Calculated properties

[r²SCAN+U] GdTiO3 (Pnma): ρ = 7.09 g/cm³, decomposition energy ΔE_d (compound minus competing phases) = -60 meV/atom